First-principles data

According to r²SCAN, La2CuAu in Pmc21 has an energy above the convex hull of 12 meV per atom, a cohesive energy of the solid of 4.32 eV per atom, a DOS(EF) of 0.53 per eV per atom, a bare linear specific-heat coefficient γb of 4.96 mJ/(mol K²), a crystal density of 8.47 g/cm³ and a DFT+SOC formation energy of -0.541 eV per atom.
According to r²SCAN, tetragonal W₅Sb₄ in I4/m has an energy above the convex hull of 382 meV per atom, a cohesive energy of the solid of 5.18 eV per atom, a DOS(EF) of 0.52 per eV per atom, a bare linear specific-heat coefficient γb of 11.16 mJ/(mol K²), a crystal density of 13 g/cm³ and a DFT+SOC formation energy of 0.403 eV per atom.
According to r²SCAN, hexagonal YAgZn in P6₃/mmc has an energy above the convex hull of 38 meV per atom, a cohesive energy of the solid of 3.17 eV per atom, a DOS(EF) of 0.76 per eV per atom, a bare linear specific-heat coefficient γb of 5.40 mJ/(mol K²) and a crystal density of 6.91 g/cm³.
At the r²SCAN level, monoclinic Au₂ZnAl in Cm shows an energy above the convex hull of 39 meV per atom, a cohesive energy of the solid of 3.26 eV per atom, a DOS(EF) of 0.20 per eV per atom, a bare linear specific-heat coefficient γb of 1.92 mJ/(mol K²), a crystal density of 12.54 g/cm³ and a DFT+SOC formation energy of -0.300 eV per atom.
According to r²SCAN, hexagonal LuMn₆Sn₆ in P6/mmm has an energy above the convex hull of 1 meV per atom, a cohesive energy of the solid of 3.49 eV per atom, a DOS(EF) of 0.51 per eV per atom, a bare linear specific-heat coefficient γb of 15.7 mJ/(mol K²), a crystal density of 8.17 g/cm³ and a DFT+SOC formation energy of -0.163 eV per atom.
According to r²SCAN, MgTiRuRh in F-43m has an energy above the convex hull of 85 meV per atom, a cohesive energy of the solid of 5.13 eV per atom, a DOS(EF) of 0.61 per eV per atom, a bare linear specific-heat coefficient γb of 5.76 mJ/(mol K²) and a crystal density of 7.92 g/cm³.
At the r²SCAN level, SnGe3 in P-4m2 shows an energy above the convex hull of 48 meV per atom, a cohesive energy of the solid of 3.68 eV per atom, a DOS(EF) of 0.02 per eV per atom, a bare linear specific-heat coefficient γb of 0.24 mJ/(mol K²), a crystal density of 5.42 g/cm³ and a DFT+SOC formation energy of 0.048 eV per atom.
According to r2SCAN+U, cubic Sr₂NiTaO₆ in Fm3̄m has an energy above the convex hull of 32 meV per atom, a DOS(EF) of 0.12 per eV per atom, a bare linear specific-heat coefficient γb of 2.9 mJ/(mol K²), a crystal density of 7.00 g/cm³ and a DFT+SOC formation energy of -2.790 eV per atom.
According to r²SCAN, rhombohedral Cu₂FeTi₃S₈ in R3̄m has an energy above the convex hull of 16 meV per atom, a cohesive energy of the solid of 4.72 eV per atom, a DOS(EF) of 0.41 per eV per atom, a bare linear specific-heat coefficient γb of 13.4 mJ/(mol K²) and a crystal density of 3.90 g/cm³.
According to r²SCAN, Hf2Fe2Si2C in C2/m has an energy above the convex hull of 127 meV per atom, a cohesive energy of the solid of 6.14 eV per atom, a DOS(EF) of 0.35 per eV per atom, a bare linear specific-heat coefficient γb of 5.74 mJ/(mol K²), a crystal density of 9.62 g/cm³ and a DFT+SOC formation energy of -0.564 eV per atom.
According to r²SCAN, orthorhombic DyNiC₂ in Amm2 has an energy above the convex hull of 0.0 meV per atom, a DOS(EF) of 0.27 per eV per atom, a bare linear specific-heat coefficient γb of 2.52 mJ/(mol K²) and a crystal density of 8.48 g/cm³.
At the r²SCAN level, orthorhombic CaAuGe₂ in Cmcm shows an energy above the convex hull of 104 meV per atom, a cohesive energy of the solid of 3.80 eV per atom, a DOS(EF) of 0.27 per eV per atom, a bare linear specific-heat coefficient γb of 2.56 mJ/(mol K²), a crystal density of 7.42 g/cm³ and a DFT+SOC formation energy of -0.502 eV per atom.
At the r²SCAN level, FeTi3S6 in R-3 shows an energy above the convex hull of 0.0 meV per atom, a cohesive energy of the solid of 5.04 eV per atom, a DOS(EF) of 0.35 per eV per atom, a bare linear specific-heat coefficient γb of 8.4 mJ/(mol K²) and a crystal density of 3.70 g/cm³. In the lab, Fe0.3333TiS2 (alloy) shows a Sommerfeld coefficient of 30 mJ/(mol K²).
According to r²SCAN, ScPdCu4 in F-43m has an energy above the convex hull of 0.0 meV per atom, a cohesive energy of the solid of 4.30 eV per atom, a DOS(EF) of 0.70 per eV per atom, a bare linear specific-heat coefficient γb of 9.96 mJ/(mol K²) and a crystal density of 8.37 g/cm³.
According to r²SCAN, cubic Rb₃Hg₄F₁₂ in Im3̄ has an energy above the convex hull of 2 meV per atom, a cohesive energy of the solid of 2.77 eV per atom, a DOS(EF) of 0.27 per eV per atom, a bare linear specific-heat coefficient γb of 12.3 mJ/(mol K²), a crystal density of 5.99 g/cm³ and a DFT+SOC formation energy of -1.999 eV per atom.
According to r²SCAN, Y3Au2Sn4 in C2/m has an energy above the convex hull of 170 meV per atom, a cohesive energy of the solid of 4.27 eV per atom, a DOS(EF) of 0.42 per eV per atom, a bare linear specific-heat coefficient γb of 8.82 mJ/(mol K²), a crystal density of 8.24 g/cm³ and a DFT+SOC formation energy of -0.698 eV per atom.
At the r²SCAN level, monoclinic PbCuOsO₅ in C2/c shows an energy above the convex hull of 33 meV per atom, a cohesive energy of the solid of 4.69 eV per atom, a DOS(EF) of 0.10 per eV per atom, a bare linear specific-heat coefficient γb of 1.84 mJ/(mol K²), a crystal density of 8.36 g/cm³ and a DFT+SOC formation energy of -1.021 eV per atom.
According to r²SCAN, orthorhombic SrGa in Cmcm has an energy above the convex hull of 25 meV per atom, a cohesive energy of the solid of 2.79 eV per atom, a DOS(EF) of 0.80 per eV per atom, a bare linear specific-heat coefficient γb of 3.78 mJ/(mol K²) and a crystal density of 4.18 g/cm³.
At the r²SCAN level, tetragonal Sc₅Ag₄Au in P4/mmm shows an energy above the convex hull of 20 meV per atom, a cohesive energy of the solid of 3.89 eV per atom, a DOS(EF) of 0.67 per eV per atom, a bare linear specific-heat coefficient γb of 15.9 mJ/(mol K²), a crystal density of 7.15 g/cm³ and a DFT+SOC formation energy of -0.398 eV per atom.
At the r²SCAN level, tetragonal Ni₅Ir₂GaSi₂ in P4/mbm shows an energy above the convex hull of 81 meV per atom, a cohesive energy of the solid of 5.35 eV per atom, a DOS(EF) of 0.70 per eV per atom, a bare linear specific-heat coefficient γb of 16.6 mJ/(mol K²), a crystal density of 11.24 g/cm³ and a DFT+SOC formation energy of -0.374 eV per atom.
At the r2SCAN+rVV10 level, La4Y3MgTe8 in R-3m shows an energy above the convex hull of 59 meV per atom, a cohesive energy of the solid of 4.84 eV per atom, a DOS(EF) of 0.63 per eV per atom, a bare linear specific-heat coefficient γb of 23.8 mJ/(mol K²), a crystal density of 6.26 g/cm³ and a DFT+SOC formation energy of -1.591 eV per atom.
At the r²SCAN level, orthorhombic Rh₂Cd₅ in Pbam shows an energy above the convex hull of 0.0 meV per atom, a cohesive energy of the solid of 2.52 eV per atom, a DOS(EF) of 0.40 per eV per atom, a bare linear specific-heat coefficient γb of 6.51 mJ/(mol K²) and a crystal density of 9.65 g/cm³.
According to r²SCAN, Mn16SiC4 in C2/m has an energy above the convex hull of 54 meV per atom, a cohesive energy of the solid of 4.19 eV per atom, a DOS(EF) of 0.39 per eV per atom, a bare linear specific-heat coefficient γb of 19.1 mJ/(mol K²) and a crystal density of 6.66 g/cm³.
According to r²SCAN, trigonal ScPd₃Ga₂ in P3̄m1 has an energy above the convex hull of 44 meV per atom, a cohesive energy of the solid of 4.45 eV per atom, a DOS(EF) of 0.40 per eV per atom, a bare linear specific-heat coefficient γb of 5.64 mJ/(mol K²) and a crystal density of 8.99 g/cm³.
According to r²SCAN, tetragonal Ti₄Fe₄Si₇ in I4/mmm has an energy above the convex hull of 0.0 meV per atom, a cohesive energy of the solid of 5.27 eV per atom, a DOS(EF) of 0.46 per eV per atom, a bare linear specific-heat coefficient γb of 16.1 mJ/(mol K²) and a crystal density of 5.24 g/cm³.
According to r²SCAN, V2NiPt5 in Pbam has an energy above the convex hull of 26 meV per atom, a cohesive energy of the solid of 5.79 eV per atom, a DOS(EF) of 0.92 per eV per atom, a bare linear specific-heat coefficient γb of 17.28 mJ/(mol K²), a crystal density of 16.53 g/cm³ and a DFT+SOC formation energy of -0.473 eV per atom.
At the r²SCAN level, monoclinic Zr₃Te in P2₁/m shows an energy above the convex hull of 100 meV per atom, a cohesive energy of the solid of 5.31 eV per atom, a DOS(EF) of 0.78 per eV per atom, a bare linear specific-heat coefficient γb of 7.36 mJ/(mol K²), a crystal density of 7.10 g/cm³ and a DFT+SOC formation energy of -0.472 eV per atom.
According to r²SCAN, trigonal TiNb₃Al₂C₂ in P3m1 has an energy above the convex hull of 9 meV per atom, a cohesive energy of the solid of 6.46 eV per atom, a DOS(EF) of 0.38 per eV per atom, a bare linear specific-heat coefficient γb of 7.20 mJ/(mol K²) and a crystal density of 5.85 g/cm³.
According to r2SCAN+rVV10, triclinic LiNb₂Po₄OCl₁₀ in P1 has an energy above the convex hull of 35 meV per atom, a cohesive energy of the solid of 3.62 eV per atom, a DOS(EF) of 0.33 per eV per atom, a bare linear specific-heat coefficient γb of 14.0 mJ/(mol K²), a crystal density of 4.68 g/cm³ and a DFT+SOC formation energy of -1.360 eV per atom.
According to r2SCAN+rVV10, orthorhombic elemental selenium (Se) in Pbam has an energy above the convex hull of 158 meV per atom, a cohesive energy of the solid of 2.54 eV per atom, a DOS(EF) of 0.45 per eV per atom, a bare linear specific-heat coefficient γb of 1.07 mJ/(mol K²) and a crystal density of 5.25 g/cm³. In experiments on Se (P3121), the cohesive energy is 227.2 kJ/mol, or 2.355 eV per atom (standard enthalpy of atomization). In experiments on Se (grey, P3121), the density is 4810 kg/m³.
At the r²SCAN level, orthorhombic Ti₂Ta₃Al₃ in Pmmm shows an energy above the convex hull of 78 meV per atom, a cohesive energy of the solid of 5.78 eV per atom, a DOS(EF) of 0.72 per eV per atom, a bare linear specific-heat coefficient γb of 13.60 mJ/(mol K²), a crystal density of 8.94 g/cm³ and a DFT+SOC formation energy of -0.277 eV per atom.
According to r²SCAN, rhombohedral Sc₄Ru₂PdSn in R3̄m has an energy above the convex hull of 86 meV per atom, a cohesive energy of the solid of 5.19 eV per atom, a DOS(EF) of 0.51 per eV per atom, a bare linear specific-heat coefficient γb of 9.52 mJ/(mol K²), a crystal density of 7.00 g/cm³ and a DFT+SOC formation energy of -0.675 eV per atom.